Calculated properties

Calculations on CmPdBi (F4̄3m, No. 216) with r2SCAN+rVV10 yield a volume per atom of 25.6 Å³ per atom.
With r2SCAN meta-GGA, we obtain for SrRh₃Cu₂ (P6/mmm, No. 191) an EFG V_zz (Cu) of -3.30 ×10²¹ V/m², an asymmetry parameter of the electric field gradient at Cu of 0.00, a Cu quadrupolar coupling magnitude of 17.5 MHz and a highest pure quadrupole resonance frequency of copper of 8.77 MHz.